{"formula": "L21 TiMnRh₂", "xc": "DFT-r2SCAN", "mean Bader basin volume (Ti) [Å³]": 9.2, "mean Bader basin volume (Mn) [Å³]": 10.8, "mean Bader basin volume (Rh) [Å³]": 18.6}